Simulation summary

Formula; Symmetry; System; Theory; Remark; Result
monoclinic MoCu; P2_1/m; -; DFT-LDA; doubtful: it includes the strain energy of another functional's geometry; enthalpy of formation 0.17 eV/atom
GeSi3C; R-3m; (11-20) surface, 5.4 Å film; HISS; -; WF 4.88 eV
Rb2Bi2(SeO3)3F2; Cm; -; r2SCAN shifted to the HSE06 gap; -; "refractive index n at 37° from [100] (λ = 589 nm) 1.89; refractive index n for 589 nm light polarised at 40° to the c axis 1.96; refractive index along the b axis at 589 nm 1.99"
orthorhombic W5Cr; Cmmm; -; r2SCAN meta-GGA; metallic, and in good metals electrons carry most of the heat; "ratio of bulk to shear moduli (K/G) 2.01; longitudinal sound velocity 5.40 km s⁻¹; transverse elastic wave velocity vt 2.95 km s⁻¹; average sound velocity 3.29 km s⁻¹; Debye temperature θD 395 K; theoretical minimum κL 1.0 W m-1 K-1"
tetragonal CsAgC2; P4_2/mmc; -; r2SCAN meta-GGA; -; energy offset between the first and second valence bands 0.00 eV
FeNi2Al3; P4/mmm; -; r2SCAN meta-GGA; -; "unscreened plasma energy of the conduction electrons 4.56 eV; minimum Drude plasma frequency over polarization directions 3.11 eV; first (lowest) plasmon energy 19.44 eV; localized surface plasmon resonance quality factor −ε1/ε2 at 633 nm 0.20; solar absorptivity of the opaque material 43 %; visible light transmittance of a 10 nm film 33 %"
tetragonal Zr2Pd2InBi; I-42d; at 600 K; r2SCAN meta-GGA; -; "median mean free path of heat carriers 50 nm; κ-weighted median phonon speed 2.3 km s⁻¹; median lifetime of heat-carrying phonons 16 ps"
CsNbO3; P21/c; at 600 K; r2SCAN meta-GGA; -; "median mean free path of heat carriers 1.2 nm; κ-weighted median phonon speed 1.4 km s⁻¹; median lifetime of heat-carrying phonons 1.6 ps"
orthorhombic LaPd7Zn5; Imm2; -; r2SCAN meta-GGA; -; "La 5d projected DOS at the Fermi level (states/eV per La atom) 0.42; La 4f projected DOS at the Fermi level (states/eV per La atom) 0.060; Pd 4d projected DOS at the Fermi level (states/eV per Pd atom) 0.19; Zn 3d projected DOS at the Fermi level (states/eV per Zn atom) 0.009"
CaAg2Sn3; Immm; -; r2SCAN meta-GGA; -; ρ × λ (worst axis) 29.1 ×10⁻¹⁶ Ω m²
monoclinic Rb2TlSb2; C2/m; -; r2SCAN+rVV10; -; "EF-referenced center of mass of the occupied Sb 5s partial DOS -8.83 eV; Sb 5p electron count per atom (filled states) 3.8; EF-referenced center of mass of the occupied Sb 5p partial DOS -1.94 eV"
a-Se0.58Sb0.22Ge0.2; -; -; r2SCAN+rVV10; "a learned potential made the glass; this method failed its lab check; its conductivities tend to be low"; "Allen-Feldman thermal conductivity at 300 K 0.159 W m-1 K-1; coefficient of thermal diffusivity at 300 K 0.120 mm²/s"
LaFI2; R3m; -; SevenNet-0+D3(BJ) (machine-learned potential); -; atomic volume 30.7 Å3/atom
monoclinic Rb5NpS6; C2/m; -; r2SCAN+rVV10; -; "hole effective mass at 18 degrees from the crystallographic c direction 2.7 m_e; mh* (18° from a*) 6.0 m_e; effective hole mass parallel to b 11 m_e"
PbGe2Br6; C2/m; -; SevenNet-l3i5 (machine-learned potential); -; atomic volume 49.0 Å3/atom
cubic AuCr4S8; F-43m; -; r2SCAN meta-GGA; -; enthalpy of formation -0.74 eV/atom
cubic Hf3ZrC; Pm-3m; -; PET-OMAD-S (machine-learned potential); without LO-TO splitting; highest-frequency Γ mode without LO–TO splitting 556 1/cm
rhombohedral SmCoH6; R-3m; -; r2SCAN meta-GGA; -; atomic volume 7.7 Å3/atom
orthorhombic Tc2Si; Pnma; -; r2SCAN meta-GGA; -; atomic volume 13.5 Å3/atom
SmTiO3; Pnma; -; r2SCAN+U; -; "rms vibrational amplitude of Sm in the a direction at 298 K 0.066 Å; rms displacement of Sm along the b axis at 298 K 0.070 Å; √⟨u_c²⟩ of Sm at 298 K 0.071 Å; rms vibrational amplitude of Ti in the a direction at 298 K 0.060 Å; rms displacement of Ti along the b axis at 298 K 0.060 Å; √⟨u_c²⟩ of Ti at 298 K 0.060 Å"
BiIn3S4; Cc; -; r2SCAN meta-GGA; signs depend on the cell's orientation; "d11 coefficient for second-harmonic generation 58.2 pm/V; d33 coefficient for second-harmonic generation 48.7 pm/V; d13 coefficient for second-harmonic generation -31.2 pm/V; d31 coefficient for second-harmonic generation 28.0 pm/V; d12 coefficient for second-harmonic generation -15.7 pm/V; d32 coefficient for second-harmonic generation -10.7 pm/V"
Au3NbTe4; P-43m; Nb vacancy; r2SCAN+rVV10 with HSE06 band edges; further charges may be stable; "charge-state transition level (3−/4−) referenced to the VBM 1.18 eV; charge-state transition level (3−/4−) under the CBM 0.40 eV; charge-state transition level (4−/5−) referenced to the VBM 1.20 eV; charge-state transition level (4−/5−) under the CBM 0.38 eV"
monoclinic Ba3AlN3; P2_1/c; -; r2SCAN meta-GGA; -; "elastic shear modulus 24.9 GPa; elastic modulus 66.1 GPa; transverse contraction ratio 0.33; mass per unit volume 5.80 g/cm3; bulk modulus of elasticity 61.9 GPa; universal anisotropic index 0.96"
4H-carborundum; -; Ge-B pair (Ge_{Si}–B_{Si}); HSE06 hybrid DFT; shallow levels aren't counted; "max. stable charge state 0 e; lowest stable charge state q_min -1 e"